LaMo5 in P4/mmm was studied in DFT-r2SCAN, where its conventional cell volume equals 109.1 Å³ and its number of atoms in the cell equals 6. Within DFT-PBEsol, In2O3 in Pbcn is found to have a unit cell volume (20 atoms) of 246.9 Å³. Within MACE-MPA-0 (machine-learned potential), YScIn2N4 in C2/m is found to have a unit cell volume of 209.3 Å³, a number of atoms in the cell of 16 and a volume per atom of 13.08 Å³. Mn4GaSe8 in F-43m was studied in r2SCAN+rVV10, where its cell volume V (Z = 4) equals 1128 Å³ and its volume per atom equals 21.70 Å³. Within DFT-r2SCAN, BaC4O4 (barium squarate) in I4/mcm, #140 is found to have a conventional cell volume of 504.0 Å³, a number of formula units Z of 4 and a volume per atom of 14.00 Å³. AlGa3Se4F4 in P3m1, #156 was studied in PET-MAD-S 1.6+D3(BJ) (machine-learned potential), where its volume of the unit cell equals 255.7 Å³ and its number of formula units Z equals 1. BaMg2S3 in P-3m1, #164 was studied in PBEsol+D3(BJ), where its unit cell volume (Z = 1) equals 125.3 Å³. Within rev-vdW-DF2, δ-zinc dichloride is found to have a unit cell volume (12 atoms) of 295.9 Å³. Within DFT-PBEsol, HgIn4Sb4S in R3m is found to have a cell volume (hexagonal axes, 30 atoms) of 988.5 Å³ and a volume per atom of 32.95 Å³. C8H4I2O2 in C2/c, #15 was studied in DFT (LDA), where its cell volume equals 843.7 Å³ and its number of formula units Z equals 4. Co2Si3 in P-3m1, #164 was studied in DFT (LDA), where its conventional cell volume equals 57.15 Å³ and its number of formula units Z equals 1. CsRbV2N4 in F-43m, #216 was studied in DFT-r2SCAN, where its unit-cell volume (32 atoms) equals 567.1 Å³. SrSn3S4 in R3m, #160 was studied in DFT-r2SCAN, where its unit cell volume (hexagonal axes) equals 658.6 Å³ and its number of formula units Z equals 3. Within DFT-HSE06, TlInPd2F6 in Fm-3m, #225 is found to have a unit cell volume (40 atoms) of 633.4 Å³. Gd2Ir2Cu in Immm, #71 was studied in DFT-r2SCAN, where its unit cell volume equals 197.6 Å³, its number of atoms in the cell equals 10 and its volume per atom equals 19.76 Å³. Cr3C2N in P-62m, #189 was studied in AM05 (remark: doubtful), where its unit-cell volume (6 atoms) equals 47.60 Å³. Within PET-OMAD-S (machine-learned potential), Cs2ClI in P4/mmm, #123 is found to have a unit-cell volume (4 atoms) of 197.4 Å³. Within DFT-PBEsol, Hg2SnGeAs3P in P1, #1 is found to have a unit-cell volume of 206.9 Å³ and a number of atoms in the cell of 8. Within vdW-DF-cx, Zr2Br6Cl in C2/m is found to have a cell volume V (Z = 4) of 1105 Å³ and a volume per atom of 30.70 Å³. LuRhF6 in R-3, #148 was studied in DFT-PBEsol, where its unit-cell volume (hexagonal axes, Z = 3) equals 358.1 Å³ and its volume per atom equals 14.92 Å³. BeSbF5 in Pna21, #33 was studied in r2SCAN+rVV10, where its unit cell volume equals 366.0 Å³ and its number of formula units Z equals 4. Within DFT-PBEsol, Pb2GeSi in P-4m2, #115 is found to have a volume of the unit cell of 121.7 Å³, a number of atoms in the cell of 4 and a volume per atom of 30.42 Å³. Sr2VGeO6 in Fm-3m, #225 was studied in DFT-r2SCAN, where its unit cell volume equals 450.8 Å³, its number of formula units Z equals 4 and its volume per atom equals 11.27 Å³. Within SevenNet-0 (machine-learned potential), Li3Sb in Fm-3m is found to have a unit cell volume (16 atoms) of 280.3 Å³ and a volume per atom of 17.52 Å³.